| Formula | Symmetry | Case | Method | Result |
|---|---|---|---|---|
| NpRhYO6 | P-31c | - | r²SCAN shifted to the HSE06 gap | direct absorption edge (α = 1 μm⁻¹) 2.90 eV; theoretical energy difference ΔE (absorption onset minus band gap) 0.14 eV; direct absorption edge (α = 10 μm⁻¹) 3.13 eV; direct-transition absorption coefficient α(589 nm) 0.00 per μm; ideal solar cell efficiency η (thickness L = 0.5 μm, direct absorption) 5.5 % |
| SrBa3Ge2 | Ibam | conduction-band electrons | HSE06 + SOC | thermopower at 600 K for a doping level of 1e+18 cm⁻³ -171 μV/K; thermopower at 600 K for a doping level of 1e+19 cm⁻³ -209 μV/K; thermopower at 600 K for a doping level of 1e+20 cm⁻³ -99 μV/K; thermopower at 600 K for a doping level of 1e+21 cm⁻³ -74 μV/K |